r2SCAN+U+rVV10 predicts that triclinic Fe2(C2O4)(HPO4)2·2H2O (No. 2) has a mean local plus induced spin moment per Fe atom of 5 Bohr magnetons. HSE06 predicts that tetragonal CsRbCd2P2 (No. 99) (+0.8% isotropic strain within the (001) plane) has a mean atomic volume of 29.5 Å³/atom. r2SCAN+rVV10 shifted to the HSE06 gap gives triclinic Ga2CrS4 (No. 2) a static refractive index n(0) of 2.96, an ε∞ of 8.76, a n at 589 nm of 2.35, a Δn (long-wavelength limit) of 0.844, a birefringence value (Δn) at λ = 589 nm of 0.289 and an optical absorption edge at 1 μm⁻¹ (direct transitions only) of 0.90 eV. PBEsol predicts that tetragonal Be2Zn3S4Se (No. 119) ([100]–[001] shear strain: +1.2%) has a lowest zone-center optical phonon frequency (negative if imaginary) of 72.01 1/cm, a ⟨ε∞⟩ of 5.968 and an isotropically averaged refractive index n(λ → ∞) of 2.443. r2SCAN gives hexagonal Hf5GaAs3 (No. 193) a mean atomic volume of 18.1 Å³/atom. r2SCAN+rVV10 predicts that monoclinic C10H10N2O2 (No. 14) has an effective mass of holes at 4° to the bc-plane normal of 14 mₑ. DD-r2SCANH gives MgP4 (P21/c) a computed band gap of 1.29 eV. r2SCAN gives Zn6S3Se2Te (R3m) a computed minimum vertical band gap of 0.773 eV. r2SCAN+U predicts that CrPaF6 (I4/mmm) has an EFG Vzz (Cr) of 10.9 ×10²¹ V/m², a Cr quadrupolar asymmetry parameter ηQ of 0.00, a Cr quadrupolar coupling magnitude of 39.7 MHz and a highest pure quadrupole resonance frequency of chromium of 19.9 MHz. r2SCAN predicts that hexagonal Sc6CuP2 (No. 189) has a maximum ρλ over the transport axes of 45.5 ×10⁻¹⁶ Ω m² and a spin polarisation of the current of 43 %. r2SCAN predicts that tetragonal Y4Ga2N (No. 139) has an Y 4d electron count per atom (filled states) of 1.8, a normalized first moment of the occupied Y 4d projected density of states about EF of -1.92 eV, a Ga 4s electron count per atom (filled states) of 1.2, a normalized first moment of the occupied Ga 4s projected density of states about EF of -5.91 eV, a Ga 4p electron count per atom (filled states) of 2.6 and a normalized first moment of the occupied Ga 4p projected density of states about EF of -1.16 eV. r2SCAN predicts that monoclinic BaNiHfS3 (No. 11) has an EFG Vzz (Ba) of -8.88 ×10²¹ V/m², a Ba quadrupolar asymmetry parameter ηQ of 0.04, a Ba quadrupolar coupling magnitude of 50.6 MHz, a highest pure quadrupole resonance frequency of barium of 25.3 MHz, an EFG Vzz (Ni) of 1.65 ×10²¹ V/m² and a Ni quadrupolar asymmetry parameter ηQ of 0.62.